[r2SCAN+U] CoO8S2Sr (R-3): Co quadrupolar coupling constant CQ (absolute value) = 94.0 MHz, highest-frequency Co NQR line = 20.1 MHz, S-site Vzz = -0.23 ×10²¹ V/m², asymmetry parameter η of the S EFG tensor = 0.00, S quadrupolar coupling constant CQ (absolute value) = 0.384 MHz, highest-frequency S NQR line = 0.192 MHz
[r2SCAN+rVV10] CsInNbCl6 (C2/c): 5p orbital population per Cs atom (occupied states) = 6.0, cesium 5p band centre (filled states only, valence band top at zero) = -8.51 eV, 5s orbital population per In atom (occupied states) = 1.9, indium 5s band centre (filled states only, valence band top at zero) = -3.10 eV, 5p orbital population per In atom (occupied states) = 0.9, 4d orbital population per Nb atom (occupied states) = 3.5